First-principles data

Pd₃₁FeLa₁₆B₃₂C₁₆ [I-42m, tetragonal]
functional: PBEsol
volume of the conventional unit cell (Z = 2): 2504 Å³

SrBaCu2As2 [P-3m1]
functional: r2SCAN
volume of the conventional unit cell: 142.0 Å³
number of formula units Z: 1

Hf2ZrTaN4 [P3m1]
functional: r2SCAN
volume of the conventional unit cell: 91.40 Å³
number of formula units Z: 1

Ru₂P [Fm-3m, cubic]
functional: PET-OMAD-S (machine-learned potential)
volume of the conventional unit cell (Z = 4): 164.7 Å³
volume per atom: 13.72 Å³